First-principles data

compound & space group & method & magnetic moment per formula unit [μB] \\
\hline
inverse spinel CuFe2O4 & Imma, No. 74 & DFT (r2SCAN) & 1.00 \\
VO & Pmmn, No. 59 & r2SCANh & 0.00 \\